Al<sub>3</sub>PSb<sub>2</sub> (P3m1, No. 156), under uniaxial strain of -1.6% in the [0001] direction
functional: r²SCAN
lowest optical phonon at the zone centre (negative if imaginary): 38.56 cm⁻¹
mean lattice thermal conductivity at 300 K: 24.25 W/(m K)
lattice thermal conductivity across the c axis at 300 K: 27.77 W/(m K)
mean lattice thermal conductivity at 300 K with a single isotope of each element: 24.69 W/(m K)

Ti2Nb3Pd (P-1)
functional: r²SCAN
magnetisation: 0.012 T
spin polarisation at Fermi level: -1 %

In<sub>3</sub>VO<sub>6</sub> (R-3, No. 148)
functional: derived from Berry phases for the Born charges (r2SCAN+U)
largest principal Born charge of V: 4.22 e

Zn<sub>5</sub>Ga<sub>2</sub>Al<sub>4</sub> (C2/m, No. 12)
functional: r²SCAN
width of hyperbolic range: 0.00 eV
mean interband ε2 from 800 to 2500 nm: 101

ZrB<sub>12</sub> (100) (Fm-3m, No. 225), top layer ZrB<sub>4</sub>, then 4 B
functional: r²SCAN
work function: 3.91 eV

RbThF<sub>5</sub> (P2<sub>1</sub>/c, No. 14)
functional: r²SCAN
energy of formation: -4.11 eV/atom

Lu2Cr2C3 (C2/m)
functional: r²SCAN
quadrupole coupling size (Cr): 7.00 MHz
highest NQR line (Cr): 3.92 MHz

Li<sub>4</sub>YPu<sub>3</sub>S<sub>8</sub> (R-3m, No. 166)
functional: r²SCAN
field gradient Vzz (Y): 1.13 ×10²¹ V/m²
field gradient's asymmetry (Y): 0.00

BiSnBS4 (P21), Bi on Sn's site
functional: HSE06
transition level above valence band (+1/-1): 1.54 eV
transition level below conduction band (+1/-1): 0.51 eV

La<sub>2</sub>Cu (R-3m, No. 166)
functional: revTPSS
density of states within about 0.2 eV of the Fermi level: 1.389 states/eV per atom
mean Fermi velocity: 3.041 10⁵ m/s

Hf<sub>3</sub>Ti (P6<sub>3</sub>/mmc, No. 194)
functional: r²SCAN
elastic constant (C11): 188 GPa
elastic constant (C12): 74.2 GPa
elastic constant (C13): 69.0 GPa
elastic constant (C33): 198 GPa
elastic constant (C44): 57.4 GPa

W<sub>2</sub>Fe<sub>3</sub>Si (P6<sub>3</sub>/mmc, No. 194), two-up, one-down spin sequence
functional: GGA-PBEsol
net moment: 0.15 μB/atom

a-Si<sub>0.91</sub>B<sub>0.09</sub>O<sub>0.135</sub>N<sub>1.213</sub>
functional: r²SCAN
remark: a learned potential made the glass
static dielectric constant: 8.042

Ca<sub>8</sub>ZnAl<sub>2</sub> (C2/m, No. 12)
functional: r²SCAN
bulk modulus: 26 GPa

Sr<sub>3</sub>Fe<sub>2</sub>GaO<sub>9</sub> (P-3m1, No. 164), neutral Sr monovacancy (site 1 of 2), supercell size: 45 atoms
functional: r²SCAN
density of states within about 0.4 eV of the Fermi level: 0.234 states/eV per atom
largest spin moment on one atom: 2.735 μB

KCuVBr<sub>5</sub> (C2/c, No. 15)
functional: r2SCAN+U+rVV10
mean spins with what they induce (V): 2 μB